At the r2SCAN level, the 193Ir Mössbauer spectrum of Sc₆Ir₅Sn (space group Immm, orthorhombic) shows a mean isomer shift δ with respect to metallic iridium of 1.13 mm/s.

At the r2SCAN level, the 193Ir Mössbauer spectrum of Nb₃V₃Ir₂ (space group Pmm2, orthorhombic) shows a mean isomer shift δ with respect to metallic iridium of 1.97 mm/s.

According to r2SCAN, the 193Ir Mössbauer spectrum of FeIr₆Ga₅ (space group Immm, orthorhombic) has a mean isomer shift δ with respect to metallic iridium of -1.14 mm/s.

According to r2SCAN, the 193Ir Mössbauer spectrum of Ti₆Ir₅Ga (space group C2/m, monoclinic) has a mean isomer shift δ with respect to metallic iridium of 1.37 mm/s.